First-principles data

[r2SCAN] KInSe2 (R-3m): average electron effective mass = 0.17 mₑ
[r2SCAN] lithium indate (LiInO2) (P3m1): average electron effective mass = 0.35 mₑ
[PBEsol] MgCN2 (R-3m), -1% uniaxial strain along [0001]: average electron effective mass = 0.95 mₑ
[r2SCAN+U+rVV10] KCdVCl6 (Cc): average electron effective mass = 30.00 mₑ
[rVV10] C6H16B2Cl4N2 (P-1), biaxially strained by +4.5% in the (001) plane, cell otherwise fixed: average electron effective mass = 1.13 mₑ
[r2SCAN+rVV10] Cu3P2Se8 (P-3m1): average electron effective mass = 5.70 mₑ
[r2SCAN+rVV10] C6H13NO3 (P-1): average electron effective mass = 3.90 mₑ
[r2SCAN] Lu3TaO7 (P-1): average electron effective mass = 2.30 mₑ